Task: estimate the DFT (r2SCAN) result for Mg<sub>3</sub>S<sub>2</sub>Se<sub>2</sub>Te<sub>2</sub>Zn<sub>3</sub> (space group Cm).
Answer: formation energy per atom -1.03 eV atom⁻¹

Experiment gives Ga2Se3 (cubic, F-43m) a formation enthalpy of -408.8 kJ/mol (298 K).
Q: What does r2SCANh give for Ga2Se3 (space group C2/m)?
A: The formation energy per atom is -0.58 eV atom⁻¹.

Q: What does DFT (LDA) give for TiNi5 (space group P63/mmc) (remark: doubtful: it includes the strain energy of another functional's geometry)?
A: The formation energy per atom is -0.19 eV atom⁻¹.

Q: What does DFT (r2SCAN) give for Y3Mg2In (space group P-3m1)?
A: The formation energy per atom is -0.32 eV atom⁻¹.

Task: estimate the DFT (r2SCAN) result for B<sub>2</sub>KO<sub>6</sub>Sb (space group Cc).
Answer: formation energy per atom -2.21 eV atom⁻¹

Q: What does DFT (LDA) give for AuHgSc (space group P-62m) (remark: doubtful: it includes the strain energy of another functional's geometry)?
A: The formation energy per atom is -0.64 eV atom⁻¹.

Q: What does r2SCAN+rVV10 give for Bi5O7I (space group C2/m)?
A: The formation energy per atom is -1.31 eV atom⁻¹.

Q: What does DFT (r2SCAN) give for RbTmMo2O8 (space group C2/c)?
A: The formation energy per atom is -2.64 eV atom⁻¹.

Task: estimate the DFT (r2SCAN) result for COZr<sub>4</sub> (space group P2/m).
Answer: formation energy per atom -1.31 eV atom⁻¹

Q: What does DFT (r2SCAN) give for Au<sub>2</sub>Ca<sub>2</sub>La (space group P2<sub>1</sub>/m)?
A: The formation energy per atom is -0.68 eV atom⁻¹.

Q: What does BEEF-vdW give for FeRhZr<sub>2</sub> (space group Cmmm)?
A: The formation energy per atom is -0.50 eV atom⁻¹.

Q: What does r2SCAN+rVV10 give for C<sub>14</sub>H<sub>13</sub>NO (space group Pc)?
A: The formation energy per atom is -0.09 eV atom⁻¹.